Task: estimate the DFT-r2SCAN result for Zr2CN in R3m.
Answer: resistivity times mean free path, ρλ (in the basal plane) 17.64 10⁻¹⁶ Ω m² and resistivity times mean free path, ρλ (along c) 15.43 10⁻¹⁶ Ω m²

Task: estimate the DFT-PBEsol result for Au₂AgIn in No. 156.
Answer: resistivity times mean free path, ρλ (in the basal plane) 12.77 10⁻¹⁶ Ω m², resistivity times mean free path, ρλ (along c) 13.27 10⁻¹⁶ Ω m², Poisson's ratio (Hill average) 0.418, longitudinal speed of sound in a polycrystal 3.153 km/s, transverse speed of sound in a polycrystal 1.180 km/s and elastic Debye temperature 151.6 K

Task: estimate the DFT-PBE result for fcc Cu (-2.25% (001) biaxial strain).
Answer: resistivity times mean free path, ρλ (in the basal plane) 6.746 10⁻¹⁶ Ω m², resistivity times mean free path, ρλ (along c) 6.584 10⁻¹⁶ Ω m² and mean in-plane stress, positive in tension -3.777 GPa

Q: What does DFT-PBEsol give for B2 LuAu in No. 221 (+1.5% (001) biaxial strain)?
A: The resistivity times mean free path, ρλ (in the basal plane) is 11.01 10⁻¹⁶ Ω m², the resistivity times mean free path, ρλ (along c) is 12.47 10⁻¹⁶ Ω m² and the mean in-plane stress, positive in tension is 2.325 GPa.

Q: What does DFT-PBE give for fcc Ag (-1.5% (001) biaxial strain)?
A: The resistivity times mean free path, ρλ (in the basal plane) is 8.645 10⁻¹⁶ Ω m², the resistivity times mean free path, ρλ (along c) is 8.539 10⁻¹⁶ Ω m², the energy relative to the unstrained cell is 1.828 meV/atom and the mean in-plane stress, positive in tension is -1.323 GPa.

Q: What does DFT-r2SCAN give for WMoCAl in No. 156 (constrained to the WMoCSi lattice)?
A: The resistivity times mean free path, ρλ (in the basal plane) is 10.05 10⁻¹⁶ Ω m² and the resistivity times mean free path, ρλ (along c) is 20.12 10⁻¹⁶ Ω m².

Task: estimate the DFT-r2SCAN result for TiTaRu2 in P-6m2.
Answer: resistivity times mean free path, ρλ (in the basal plane) 7.438 10⁻¹⁶ Ω m² and resistivity times mean free path, ρλ (along c) 12.02 10⁻¹⁶ Ω m²

Q: What does DFT-PBEsol give for PdAuGaSb in No. 156?
A: The resistivity times mean free path, ρλ (in the basal plane) is 11.73 10⁻¹⁶ Ω m² and the resistivity times mean free path, ρλ (along c) is 14.02 10⁻¹⁶ Ω m².

Task: estimate the DFT-PBEsol result for rock-salt TiN in No. 225 (+1% uniaxial deformation along [111]).
Answer: resistivity times mean free path, ρλ (in the basal plane) 5.896 10⁻¹⁶ Ω m², resistivity times mean free path, ρλ (along c) 6.159 10⁻¹⁶ Ω m², energy relative to the unstrained cell 1.213 meV/atom and uniaxial stress, positive in tension 4.318 GPa

Task: estimate the DFT-PBEsol result for AlB2-type YB₂.
Answer: resistivity times mean free path, ρλ (in the basal plane) 10.10 10⁻¹⁶ Ω m² and resistivity times mean free path, ρλ (along c) 14.26 10⁻¹⁶ Ω m²

Q: What does DFT-PBEsol give for TiMoN in I41md?
A: The resistivity times mean free path, ρλ (in the basal plane) is 10.96 10⁻¹⁶ Ω m², the resistivity times mean free path, ρλ (along c) is 19.30 10⁻¹⁶ Ω m², the Poisson's ratio (Hill average) is 0.301, the longitudinal speed of sound in a polycrystal is 6.529 km/s, the transverse speed of sound in a polycrystal is 3.485 km/s and the elastic Debye temperature is 508.8 K.

Task: estimate the DFT-PBEsol result for W₂Ta in No. 139.
Answer: resistivity times mean free path, ρλ (in the basal plane) 9.165 10⁻¹⁶ Ω m² and resistivity times mean free path, ρλ (along c) 10.74 10⁻¹⁶ Ω m²

Task: estimate the DFT-r2SCAN result for omega-phase Ti.
Answer: resistivity times mean free path, ρλ (in the basal plane) 18.62 10⁻¹⁶ Ω m² and resistivity times mean free path, ρλ (along c) 19.42 10⁻¹⁶ Ω m²

Task: estimate the DFT-PBEsol result for Ru₃Ir in No. 187.
Answer: resistivity times mean free path, ρλ (in the basal plane) 5.032 10⁻¹⁶ Ω m² and resistivity times mean free path, ρλ (along c) 5.653 10⁻¹⁶ Ω m²

Q: What does DFT (LDA) give for hexagonal VB₂ (external pressure of 15 GPa)?
A: The resistivity times mean free path, ρλ (in the basal plane) is 7.263 10⁻¹⁶ Ω m² and the resistivity times mean free path, ρλ (along c) is 6.100 10⁻¹⁶ Ω m².

Task: estimate the DFT-PBEsol result for TaP in No. 187 (constrained to the MoP lattice).
Answer: resistivity times mean free path, ρλ (in the basal plane) 47.24 10⁻¹⁶ Ω m² and resistivity times mean free path, ρλ (along c) 29.54 10⁻¹⁶ Ω m²

Task: estimate the DFT-PBEsol result for VAs in No. 194.
Answer: resistivity times mean free path, ρλ (in the basal plane) 17.68 10⁻¹⁶ Ω m² and resistivity times mean free path, ρλ (along c) 15.51 10⁻¹⁶ Ω m²

Q: What does DFT-r2SCAN give for tetragonal LaC2 in I4/mmm (+2.4% biaxial strain in the (001) plane)?
A: The resistivity times mean free path, ρλ (in the basal plane) is 16.09 10⁻¹⁶ Ω m², the resistivity times mean free path, ρλ (along c) is 9.807 10⁻¹⁶ Ω m², the energy relative to the unstrained cell is 12.23 meV/atom and the mean in-plane stress, positive in tension is 4.484 GPa.

Task: estimate the DFT-r2SCAN result for WSiC₂ in No. 156.
Answer: resistivity times mean free path, ρλ (in the basal plane) 16.83 10⁻¹⁶ Ω m² and resistivity times mean free path, ρλ (along c) 19.32 10⁻¹⁶ Ω m²

Task: estimate the DFT-PBEsol result for B11 TiCu ((001) plane strained biaxially by +3%, remaining dimensions unchanged).
Answer: resistivity times mean free path, ρλ (in the basal plane) 10.08 10⁻¹⁶ Ω m², resistivity times mean free path, ρλ (along c) 15.97 10⁻¹⁶ Ω m², energy relative to the unstrained cell 22.75 meV/atom and mean in-plane stress, positive in tension 8.252 GPa

Q: What does DFT-PBEsol give for α-Sc (-3% uniaxial deformation along [0001])?
A: The resistivity times mean free path, ρλ (in the basal plane) is 13.44 10⁻¹⁶ Ω m², the resistivity times mean free path, ρλ (along c) is 4.903 10⁻¹⁶ Ω m², the energy relative to the unstrained cell is 6.489 meV/atom and the uniaxial stress, positive in tension is -3.031 GPa.

Task: estimate the DFT-PBEsol result for TaMo₂CN₂ in No. 156.
Answer: resistivity times mean free path, ρλ (in the basal plane) 12.00 10⁻¹⁶ Ω m², resistivity times mean free path, ρλ (along c) 17.22 10⁻¹⁶ Ω m², Poisson's ratio (Hill average) 0.252, longitudinal speed of sound in a polycrystal 7.681 km/s, transverse speed of sound in a polycrystal 4.422 km/s and elastic Debye temperature 672.7 K

Task: estimate the DFT-PBEsol result for D022 HfAl₃ in No. 139.
Answer: resistivity times mean free path, ρλ (in the basal plane) 14.98 10⁻¹⁶ Ω m² and resistivity times mean free path, ρλ (along c) 15.66 10⁻¹⁶ Ω m²

Task: estimate the DFT-r2SCAN result for MoSi2-type Ti₂Pd in No. 139.
Answer: resistivity times mean free path, ρλ (in the basal plane) 10.25 10⁻¹⁶ Ω m² and resistivity times mean free path, ρλ (along c) 14.41 10⁻¹⁶ Ω m²

Q: What does DFT-PBEsol give for Al₂Cu in No. 164?
A: The resistivity times mean free path, ρλ (in the basal plane) is 8.889 10⁻¹⁶ Ω m² and the resistivity times mean free path, ρλ (along c) is 13.21 10⁻¹⁶ Ω m².

Q: What does DFT-PBE give for hcp Mg in No. 194 (external pressure of 2 GPa)?
A: The resistivity times mean free path, ρλ (in the basal plane) is 9.810 10⁻¹⁶ Ω m² and the resistivity times mean free path, ρλ (along c) is 9.072 10⁻¹⁶ Ω m².

Task: estimate the DFT-PBEsol result for hcp Zn (external pressure of 10 GPa).
Answer: resistivity times mean free path, ρλ (in the basal plane) 11.51 10⁻¹⁶ Ω m² and resistivity times mean free path, ρλ (along c) 7.410 10⁻¹⁶ Ω m²

In the lab, NbC (NaCl type, Fm-3m) shows a Debye temperature of 761 K (calorimetric). In the lab, NbC (fcc, Fm-3m) shows a Poisson's ratio of 0.21.
Q: What does DFT-PBEsol give for NbC in No. 194?
A: The resistivity times mean free path, ρλ (in the basal plane) is 15.92 10⁻¹⁶ Ω m², the resistivity times mean free path, ρλ (along c) is 5.041 10⁻¹⁶ Ω m², the Poisson's ratio (Hill average) is 0.301, the longitudinal speed of sound in a polycrystal is 8.011 km/s, the transverse speed of sound in a polycrystal is 4.273 km/s and the elastic Debye temperature is 639.3 K.

Task: estimate the optB86b-vdW result for AlB2-type MoB₂.
Answer: resistivity times mean free path, ρλ (in the basal plane) 5.505 10⁻¹⁶ Ω m² and resistivity times mean free path, ρλ (along c) 4.638 10⁻¹⁶ Ω m²

Q: What does DFT-PBEsol give for TiGa₃ in No. 123?
A: The resistivity times mean free path, ρλ (in the basal plane) is 9.530 10⁻¹⁶ Ω m² and the resistivity times mean free path, ρλ (along c) is 11.21 10⁻¹⁶ Ω m².

Q: What does DFT-PBEsol give for RuIr in P-3m1?
A: The resistivity times mean free path, ρλ (in the basal plane) is 4.910 10⁻¹⁶ Ω m² and the resistivity times mean free path, ρλ (along c) is 5.772 10⁻¹⁶ Ω m².

Q: What does DFT-PBEsol give for NiAs-type IrSn (+0.8% (0001) biaxial strain)?
A: The resistivity times mean free path, ρλ (in the basal plane) is 9.858 10⁻¹⁶ Ω m², the resistivity times mean free path, ρλ (along c) is 13.97 10⁻¹⁶ Ω m², the energy relative to the unstrained cell is 1.901 meV/atom and the mean in-plane stress, positive in tension is 1.910 GPa.